Compound & Symmetry & Case & lab value & Theory & Remark & Result \\
\hline
Ag$_5$AuF$_4$ & Cm, #8 & - & - & DFT (r2SCAN) & signs depend on the cell's orientation & electro-optical coefficient r31 -2.41 pm/V; electro-optical coefficient r11 -1.46 pm/V; electro-optical coefficient r53 -1.44 pm/V; electro-optical coefficient r21 1.26 pm/V; electro-optical coefficient r23 -0.91 pm/V; electro-optical coefficient r33 0.86 pm/V \\
C$_{16}$H$_{28}$CuN$_2$O$_{10}$S$_4$ & P$\bar{1}$, #2 & - & - & r²SCAN+rVV10 & - & energy above the convex hull 136 meV per atom; atomisation energy per atom 4.46 eV atom⁻¹; theoretical density 1.75 g/cm^3 \\
Ti$_6$CrAl$_5$ & P2/m, #10 & - & - & WC & - & density of states N(E) averaged over approximately E$_F$ ± 0.4 eV 0.884 states/eV per atom \\
YScPd & Pnma, #62 & - & - & DFT (r2SCAN) & - & ρ(300 K) 110.0 uOhm cm \\
(110) barium zincate surface & Pna2$_1$, #33 & 9.6 Å film & - & MS0 & doubtful: it includes the strain energy of another functional's geometry & γ$_{surf}$ 0.67 J m⁻² \\
Na3Mn2SbO6 & C2/m & - & - & r²SCAN+U & - & c$_V$(298 K) 0.616 J g⁻¹ K⁻¹ \\
germanium & - & complex formed by substitutional Sb and a H interstitial (Sb$_{Ge}$–H$_{i}$) & - & hybrid DFT (HSE06) & - & binding energy E$_b$ for (Sb$_{Ge}$-H$_{i}$) (q = 0) from Sb$_{Ge}$ (q = +1) + H$_{i}$ (q = -1) (> 0 is attractive) 0.85 eV \\
La2NiO4 & I4/mmm & +3% uniaxial strain along [001] & unstrained La2NiO4 (phase not stated): ordered moment = 1.68 μB (for Ni, neutron diffraction) & LDA+U & not the ground state & largest local magnetic moment (spin contribution) 1.776 Bohr magnetons \\
CuInSn & P4/nmm, #129 & - & - & DFT (PBEsol) & - & density of states N(E) averaged over approximately E$_F$ ± 0.2 eV 0.393 states/eV per atom; shear modulus (VRH average) 26.10 GPa; VRH-averaged elastic modulus E 69.75 GPa; C$_{11}$ 104.4 GPa; C$_{12}$ 60.49 GPa; C$_{13}$ 49.01 GPa \\
ZnNi$_5$ & Cmmm, #65 & - & - & hybrid DFT (HSE06) & - & density of states N(E) averaged over approximately E$_F$ ± 0.2 eV 0.338 states/eV per atom; degree of spin polarisation around E$_F$ -43.19 %; largest local magnetic moment (spin contribution) 0.790 Bohr magnetons \\
CrTi$_2$S$_6$ & C2/m, #12 & at 300 K & - & r²SCAN+rVV10 & metallic, and in good metals electrons carry most of the heat; the lattice part leaves out scattering by electrons, so may be too high & κ$_L$,a 6.9 W m⁻¹ K⁻¹; lattice thermal conductivity along [010] 14 W m⁻¹ K⁻¹; lattice thermal conductivity along [001] 5.3 W m⁻¹ K⁻¹ \\
MgTe & F-43m & interstitial Li & - & r²SCAN+rVV10 with HSE06 band edges & - & (0/+) defect level above the top of the valence band 3.28 eV; (0/+) defect level below the bottom of the conduction band 0.05 eV \\
Y3C4 & P-1 & - & - & the learned potential PET-MAD, at its own relaxed structure and not DFT's & - & volume after relaxation with a machine learning potential 15.04 Å3/atom; E$_f$ (MLIP energies, MLIP-relaxed geometries) -0.473 eV atom⁻¹; energy relative to competing phases from a machine-learning potential at its own optimized geometries 18 meV per atom \\
moganite (silica) & C2/c, #15 & Al atom occupying a Si lattice site (Al$_{Si}$), site 8f at 0.17 0.25 0.15 & - & r²SCAN with HSE06 band edges & further charges may be stable & zero-phonon line for electron capture in charge state 0 5.23 eV; Franck–Condon relaxation energy on electron trapping by the 0 charge state 1.40 eV; average phonon energy for electron capture in charge state 0 91 meV; lower limit of the Huang-Rhys parameter for electron capture at q = 0 15.4; classical barrier for electron capture by multiphonon emission at a center of charge 0 2.61 eV; luminescence band maximum for radiative capture of an electron by the defect with charge 0 3.83 eV \\
La$_2$Ir$_4$GaP$_3$ & P$\bar{4}$m2, #115 & - & - & DFT (r2SCAN) & - & real part of the relative permittivity at 633 nm 3.7; ε″(633 nm) 16 \\
Zn2SiSe4 & I-42m & holes & - & HSE06 + SOC & - & Seebeck coefficient α for a doping density of 1e+18/cm³ at 600 K 763 uV/K; Seebeck coefficient α for a doping density of 1e+19/cm³ at 600 K 564 uV/K; Seebeck coefficient α for a doping density of 1e+20/cm³ at 600 K 368 uV/K; Seebeck coefficient α for a doping density of 1e+21/cm³ at 600 K 180 uV/K \\